First-principles data

manganese cobalt aluminum boride Mn2CoAl2B2 in Cmmm, #65
functional: r²SCAN, harmonic
highest phonon frequency calculated with r2SCAN: 842 cm^-1
lowest r2SCAN vibrational frequency among modes that double the unit cell (negative for an imaginary mode): 91 cm^-1
upper-to-lower edge frequency ratio of the lowest phonon band gap (r2SCAN, 1 if no gap): 1.21
volumetric heat capacity at 298 K in the harmonic approximation (r2SCAN): 3.15 MJ/(m³·K)